Zr$_{3}$Ni in contact with a-HfO$_{2}$
functional: r2SCAN meta-GGA
remark: a learned potential made the glass; this method failed a lab check: effective work function on HfO₂
eWF: 3.50 eV

Nb$_{3}$Ni in contact with a-ZrO$_{2}$
functional: r2SCAN meta-GGA
remark: a learned potential made the glass; this method failed a lab check: effective work function on HfO₂
eWF: 4.038 eV

Ni$_{3}$In in contact with a-Al$_{2}$O$_{3}$
functional: r2SCAN meta-GGA
remark: a learned potential made the glass; this method failed a lab check: effective work function on HfO₂
eWF: 4.055 eV

crystalline Ni$_{3}$Al in contact with a-ZrO$_{2}$, interfacial oxygen 7 nm⁻²
functional: r2SCAN meta-GGA
remark: a learned potential made the glass; this method failed its lab check
eWF: 4.870 eV

crystalline Mo3Au on amorphous HfSiO4 with 2 O/nm² between them
functional: r2SCAN meta-GGA
remark: a learned potential made the glass; this method failed its lab check
eWF: 4.681 eV